Computed values

## AcIrAsO (P4/nmm)
r²SCAN results
Bader volume averaged over Ac sites: 22.3 Å^3
Bader volume averaged over Ir sites: 20.6 Å^3
Bader volume averaged over As sites: 20.7 Å^3
Bader volume averaged over O sites: 14.0 Å^3

## NiPt3Cu12 (P4/mmm)
r²SCAN results
Bader volume averaged over Ni sites: 11.6 Å^3
Bader volume averaged over Pt sites: 17.6 Å^3
Bader volume averaged over Cu sites: 10.9 Å^3

## TaNbZn (Cmme)
r²SCAN results
Bader volume averaged over Ta sites: 17.9 Å^3
Bader volume averaged over Nb sites: 17.1 Å^3
Bader volume averaged over Zn sites: 15.6 Å^3

## Ba2Ga3Al4Ge (P-4m2)
r²SCAN results
Bader volume averaged over Ba sites: 26.1 Å^3
Bader volume averaged over Ga sites: 28.4 Å^3
Bader volume averaged over Al sites: 15.3 Å^3
Bader volume averaged over Ge sites: 28.9 Å^3